DFT results

tetragonal Zr2SnGeTe2 (P-4m2, tetragonal) was studied in r2SCAN meta-GGA, where its formation energy relative to the convex hull equals 11 meV atom⁻¹, its E_coh equals 4.67 eV/atom, its electronic DOS g(EF) equals 0.16 per eV per atom, its γ_band equals 2.22 mJ/(mol K²), its D_calc equals 7.52 g/cm³ and its formation enthalpy with spin-orbit coupling equals -0.822 eV/atom.

Hf2Rh3In2 (R-3m) was studied in r2SCAN meta-GGA, where its formation energy relative to the convex hull equals 0.0 meV atom⁻¹, its E_coh equals 5.64 eV/atom, its electronic DOS g(EF) equals 0.26 per eV per atom, its γ_band equals 4.34 mJ/(mol K²), its D_calc equals 11.45 g/cm³ and its formation enthalpy with spin-orbit coupling equals -0.811 eV/atom.

Ba2LaPt4Sn3 (P-4m2) was studied in r2SCAN meta-GGA, where its formation energy relative to the convex hull equals 77 meV atom⁻¹, its E_coh equals 4.98 eV/atom, its electronic DOS g(EF) equals 0.49 per eV per atom, its γ_band equals 11.7 mJ/(mol K²), its D_calc equals 10.04 g/cm³ and its formation enthalpy with spin-orbit coupling equals -0.893 eV/atom.

Within r2SCAN meta-GGA, tetragonal LaNi4In6 (I-42m, tetragonal) is found to have a formation energy relative to the convex hull of 2 meV atom⁻¹, an E_coh of 3.71 eV/atom, an electronic DOS g(EF) of 0.32 per eV per atom, a γ_band of 8.2 mJ/(mol K²) and a D_calc of 8.20 g/cm³.

Within r2SCAN+rVV10, rhombohedral Ga2Nb3S6 (R32, rhombohedral) is found to have a formation energy relative to the convex hull of 88 meV atom⁻¹, an E_coh of 5.13 eV/atom, an electronic DOS g(EF) of 0.26 per eV per atom, a γ_band of 6.6 mJ/(mol K²) and a D_calc of 4.49 g/cm³.

tetragonal Sr2Pd4In3Sn (P-4m2, tetragonal) was studied in r2SCAN meta-GGA, where its formation energy relative to the convex hull equals 27 meV atom⁻¹, its E_coh equals 3.74 eV/atom, its electronic DOS g(EF) equals 0.44 per eV per atom, its γ_band equals 10.5 mJ/(mol K²), its D_calc equals 7.53 g/cm³ and its formation enthalpy with spin-orbit coupling equals -0.693 eV/atom.

orthorhombic Sr2PtIrN2 (Pmmm, orthorhombic) was studied in r2SCAN meta-GGA, where its formation energy relative to the convex hull equals 0.0 meV atom⁻¹, its E_coh equals 5.11 eV/atom, its electronic DOS g(EF) equals 0.28 per eV per atom, its γ_band equals 4.02 mJ/(mol K²), its D_calc equals 8.75 g/cm³ and its formation enthalpy with spin-orbit coupling equals -0.764 eV/atom.

tetragonal Ti6RhCu (I4/mmm, tetragonal) was studied in r2SCAN meta-GGA, where its formation energy relative to the convex hull equals 47 meV atom⁻¹, its E_coh equals 4.93 eV/atom, its electronic DOS g(EF) equals 0.98 per eV per atom, its γ_band equals 18.56 mJ/(mol K²) and its D_calc equals 6.00 g/cm³.

hexagonal Zr3Ti2Si3 (P63/mcm, hexagonal) was studied in r2SCAN meta-GGA, where its formation energy relative to the convex hull equals 0.0 meV atom⁻¹, its E_coh equals 5.95 eV/atom, its electronic DOS g(EF) equals 0.40 per eV per atom, its γ_band equals 7.60 mJ/(mol K²) and its D_calc equals 5.37 g/cm³.

Within r2SCAN meta-GGA, Fe8RhS8 (Fmmm) is found to have a formation energy relative to the convex hull of 24 meV atom⁻¹, an E_coh of 4.41 eV/atom, an electronic DOS g(EF) of 0.27 per eV per atom, a γ_band of 10.9 mJ/(mol K²) and a D_calc of 4.77 g/cm³.

ScCoGe (P-62m) was studied in r2SCAN meta-GGA, where its formation energy relative to the convex hull equals 21 meV atom⁻¹, its electronic DOS g(EF) equals 0.26 per eV per atom, its γ_band equals 1.86 mJ/(mol K²) and its D_calc equals 6.26 g/cm³.

Within r2SCAN meta-GGA, tetragonal W2B (I4/mcm, tetragonal) is found to have a formation energy relative to the convex hull of 0.0 meV atom⁻¹, an E_coh of 7.64 eV/atom, an electronic DOS g(EF) of 0.54 per eV per atom, a γ_band of 3.81 mJ/(mol K²), a D_calc of 17.09 g/cm³ and a formation enthalpy with spin-orbit coupling of -0.259 eV/atom. Experiment gives it a Sommerfeld coefficient of 5.19 mJ/(mol K²), a density of 17.09 g/cm³ (tetragonal, theoretical density) and a formation enthalpy of -65.3 kJ/mol (tetragonal C16 CuAl2-type, 298 K).